| compound | symmetry | functional | cell volume (6 atoms) [Å³] |
|---|---|---|---|
| Co3OsIr2 | P-62m | DFT (r2SCAN) | 76.08 |